Within r²SCAN+rVV10, against HSE06's band edges, the As_Se defect in cubic PbSr3Se4 (I-43m, cubic) is found to have an acceptor transition level of the dopant relative to the valence-band maximum of 0.77 eV and a depth of the defect's deepest level from the nearer band edge of 0.77 eV.